Calculated properties

We ran PBEsol+DMFT on MnS6F2 (C2/m, no. 12) and found that its largest lasting moment of a d shell in the paramagnet is 4.890 μB and its largest instantaneous moment of a d shell is 4.901 μB. We ran r2SCAN meta-GGA on BaPd2SnSb (barium palladium tin antimonide) (P4/nmm, no. 129) and found that its states at Fermi level with spin-orbit coupling is 0.50 per eV per atom. We ran r2SCAN meta-GGA on intermetallic ZrIr (Cmcm, no. 63) and found that its rms displacement at 298 K (Zr, a) is 0.065 Å, its rms displacement at 298 K (Zr, b) is 0.066 Å, its rms displacement at 298 K (Zr, c) is 0.071 Å, its rms displacement at 298 K (Ir, a) is 0.079 Å, its rms displacement at 298 K (Ir, b) is 0.067 Å and its rms displacement at 298 K (Ir, c) is 0.067 Å. We ran r²SCAN + SOC on electrons in the conduction band of SrMgSi (strontium magnesium silicide) (Pnma, no. 62) (remark: The undoped crystal's own electrons and holes change the coefficient by 10 μV/K or more up to 10¹⁸ per cm³ at 300 K, up to 10¹⁹ at 600 K and up to 10²⁰ at 900 K, and the second set's often at heavier doping and lower temperature too. Those values hang on the gap, and on giving electrons and holes the same relaxation time. r2SCAN usually makes a gap too narrow. HSE06 gives these bands a gap of 0.35 eV) and found that its Seebeck coefficient at 300 K (doping 1e+18 per cm³) is -401 μV/K, its Seebeck coefficient at 300 K (doping 1e+19 per cm³) is -222 μV/K, its Seebeck coefficient at 300 K (doping 1e+20 per cm³) is -84 μV/K and its Seebeck coefficient at 300 K (doping 1e+21 per cm³) is -53 μV/K. We ran r²SCAN + SOC on Ti8Sn2Sb (C2/m) and found that its magnetic anisotropy constant is 0.070 MJ/m³ and its magnetic anisotropy energy is 0.011 meV per magnetic atom. We ran r²SCAN with HSE06 band edges on a Cl self-interstitial in matlockite-type neodymium oxide chloride and found that its zero phonon line (electron capture at charge 0) is 4.69 eV, its relaxation energy (electron capture at charge 0) is 2.16 eV, its emission peak if radiative (electron capture at charge 0) is 2.53 eV and its emission width at 300 K (electron capture at charge 0) is 0.83 eV. We ran PBEsol+D3(BJ) on SrMg3Si2 (strontium magnesium silicide) (Pn-3m, no. 224) (remark: doubtful: it includes the strain energy of another functional's geometry) and found that its energy of mixing from Mg2Si and Sr2Si in the Fm-3m structure is 153.5 meV/atom. We ran r2SCAN meta-GGA on CaGd2O4 (calcium gadolinium oxide) (Fd-3m, no. 227) and found that its largest spin moment within a sphere is 6.86 μB, its mean spin splitting in the top 1 eV of filled states is 0.042 eV, its mean spin splitting in the bottom 1 eV of empty states is 0.024 eV and its best other order less best altermagnet is 0.0 meV per magnetic atom. When BaMgAu5Si2 (barium magnesium gold silicide) (P4/mmm, no. 123) is calculated with r2SCAN meta-GGA, the mean interband ε2 from 800 to 2500 nm is 24. We ran r²SCAN+rVV10 and r²SCAN on zinc diazide (Zn(N3)2) (P21/c, no. 14) and found that its hole Frohlich coupling is 7.79 and its mean longitudinal polar phonon is 33 meV. When intermetallic Pt3In2 (P63/mmc, no. 194) is calculated with r2SCAN meta-GGA, the electrons per atom (filled shells, Pt 5d) is 9.0, the band centre from the Fermi level (filled shells, Pt 5d) is -3.16 eV, the electrons per atom (filled shells, In 5s) is 1.2, the band centre from the Fermi level (filled shells, In 5s) is -5.87 eV, the electrons per atom (filled shells, In 5p) is 1.9 and the band centre from the Fermi level (filled shells, In 5p) is -3.99 eV. When Ba2NiO4 (barium nickel oxide) (Fd-3m, no. 227) is calculated with GGA-PBEsol, the density is 5.433 g/cm³, the mean distance to the nearest neighbour is 2.083 Å, the lattice constant a is 9.905 Å and the mean distance from the Ba site to its 6 nearest neighbours is 2.654 Å. We ran r²SCAN with HSE06 band edges on an As vacancy in AgAl3As2Se2 (P-4m2, no. 115) (in the growth environment that most promotes this defect) (remark: further charges may be stable) and found that its formation energy with Fermi level in mid gap is 4.30 eV. We ran HSE06 + SOC on electrons in Sc2O2Te (I4/mmm) and found that its Seebeck coefficient at 600 K (doping 1e+18 per cm³) is 123 μV/K, its Seebeck coefficient at 600 K (doping 1e+19 per cm³) is -398 μV/K, its Seebeck coefficient at 600 K (doping 1e+20 per cm³) is -254 μV/K and its Seebeck coefficient at 600 K (doping 1e+21 per cm³) is -71 μV/K. When P-3m1 SiTe2 (01-11) on Pbam Ti9Se2 (010) is calculated with r²SCAN+rVV10, the work of separation is 1.49 J/m², the shortest distance across is 2.65 Å and the contact potential is 0.06 eV. We ran r2SCAN meta-GGA on the (10-10) face of CaAl2Ge2 (calcium aluminum germanide) (P-3m1, no. 164) (outermost layer half a plane of Ca, subsurface AlGe) and found that its work function is 2.77 eV. We ran EAM (force field) on intermetallic Ni2Al (Cmc21, no. 36) (remark: doubtful: it relaxed to a cell whose proportions differ from the given one's by over 8%) and found that its lowest optical phonon at the zone centre (negative if imaginary) is 51.94 cm⁻¹. When TlTm(SO4)2 (C2/m, no. 12) is calculated with r²SCAN shifted to the HSE06 gap, the refractive index at 589 nm (at 7° from a) is 1.64, the refractive index at 589 nm (along b) is 1.64 and the refractive index at 589 nm (nearly perpendicular to the ab plane) is 1.66. We ran GGA-PBEsol on BaGeP2 (I-42d) (remark: doubtful) and found that its mean electronic relative permittivity is 11.61 and its long-wavelength refractive index (mean over directions) is 3.407. We ran r2SCAN meta-GGA on intermetallic Ta2CrFe (Fm-3m, no. 225) and found that its lowest optical phonon at the zone centre (negative if imaginary) is 174.2 cm⁻¹. We ran r²SCAN+rVV10 on amorphous Bi57Ta21Hf13Zn9 oxide (remark: a learned potential made the glass) and found that its density is 8.599 g/cm³, its Young's modulus is 69.231 GPa, its mean coordination of the cations is 5.491, its mean bond length is 2.177 Å and its formation energy is -2.152 eV/atom. When silver sulfocyanide (AgSCN) (R3m, no. 160) is calculated with r2SCAN meta-GGA, the density is 3.03 g/cm³, the energy above competing phases is 294 meV/atom and the cohesive energy is 4.32 eV/atom. As measured, AgSCN (C2/c) has a density of 3.746 g/cm³. When Gd2(C2O4)(HPO3)2·4H2O (P-1, no. 2) is calculated with r2SCAN meta-GGA, the elastic constant (C44) is 18.2 GPa, the elastic constant (C55) is 16.0 GPa, the elastic constant (C66) is 26.0 GPa, the elastic constant (C14) is -0.7 GPa, the elastic constant (C15) is 6.4 GPa and the elastic constant (C16) is -8.6 GPa. When Rb3KCu2P2 (rubidium potassium copper phosphide) (Pm, no. 6) is calculated with r²SCAN+rVV10, the hole mass (at 9° from the normal to the bc plane) is 2.7 m_e, the hole mass (along b) is 3.1 m_e and the hole mass (at 9° from c) is 4.5 m_e.